Calculated properties

Q: What does DFT-r2SCAN give for Sr5Mg3 [#123]?
A: The reflectivity for light of wavelength 450 nm is 55 %, the reflectivity for light of wavelength 550 nm is 47 %, the reflectivity for light of wavelength 633 nm is 65 % and the reflectivity for light of wavelength 650 nm is 68 %.

Q: What does DFT-r2SCAN give for Er2Rh3Si [#166]?
A: The reflectivity for light of wavelength 450 nm is 54 %, the reflectivity for light of wavelength 550 nm is 57 %, the reflectivity for light of wavelength 633 nm is 59 % and the reflectivity for light of wavelength 650 nm is 59 %.

Q: What does DFT-r2SCAN give for Sc2Ag [#63]?
A: The reflectivity for light of wavelength 450 nm is 46 %, the reflectivity for light of wavelength 550 nm is 51 %, the reflectivity for light of wavelength 633 nm is 52 % and the reflectivity for light of wavelength 650 nm is 52 %.

Q: What does DFT-r2SCAN give for SrInAl [Pnma]?
A: The reflectivity for light of wavelength 450 nm is 60 %, the reflectivity for light of wavelength 550 nm is 63 %, the reflectivity for light of wavelength 633 nm is 57 % and the reflectivity for light of wavelength 650 nm is 56 %.